At the PBEsol level, NaSbSeTe(11-20) in R3m (10.6 Å thick layer) shows a surface energy σ of 0.44 J/m².